{"formula": "LaAs₂P₃", "sg": "P2₁/m", "xc": "r2SCAN", "L* value": 71, "redness (a*)": 1, "CIELAB b*": 0.00, "C* (CIELAB color)": 1}
{"formula": "Rh4Ge3Si", "sg": "Pm", "xc": "r2SCAN", "L* value": 76, "redness (a*)": -3, "CIELAB b*": 0.00, "C* (CIELAB color)": 3}